Computed values

Crystal; Symmetry; Functional; Result
AlB2-type niobium diboride; P6/mmm, #191; SCAN; volume of the unit cell (Z = 1) 27.93 Å³
Ti2VSi2; P4/mbm; PET-OMat-S (machine-learned potential); unit cell volume (Z = 2) 146.3 Å³
SrSnN2; R-3m, #166; r2SCAN; "volume of the unit cell (hexagonal axes) 173.3 Å³; number of atoms in the cell 12"
PbTiO3 (PTO); R32, #155; PBEsol; "unit cell volume (hexagonal axes) 402.7 Å³; number of atoms in the cell 30; volume per atom 13.42 Å³"